{"compound": "BaFe(AsO4)2", "space_group": "C2", "method": "r2SCAN+U", "me* [m0]": 8.50}
{"compound": "CaZrP2O8", "space_group": "C2/m", "method": "hybrid DFT (HSE06)", "me* [m0]": 1.62}